{"formula": "InBNP", "sg": "C2/m", "xc": "r²SCAN+rVV10", "average nearest-neighbor distance at the 2-coordinate In site [Å]": 2.114}